Computed values

compound	space group	system	functional	cleaving energy [J/m2]
NaTaBr6	C2/m, #12	nanosheet, 2 layers	PET-OMat-S+D3(BJ) (machine-learned potential)	0.22
Hf2TiSnS8	C2/m, #12	nanosheet, 1 layer	optB88-vdW	0.40
TiS2	R3m	sheet, 2 layers	r2SCAN+D3(BJ)	0.41
InSbSe	Pm	sheet, 2 layers	r2SCAN+D3(BJ)	0.28
Ni5AsTe2	I4/mmm, #139	nanosheet, 1 layer	r2SCAN+D3(BJ)	0.59
InGaSe3	C2/m, #12	nanosheet, 2 layers	rVV10	0.39
In4S2Se3Te	Pm, #6	nanosheet, 1 layer	rVV10	0.34
ordered ZrS0.5Se1.5	Pmn21, #31	nanosheet, 4 layers	HSE06+D3	0.25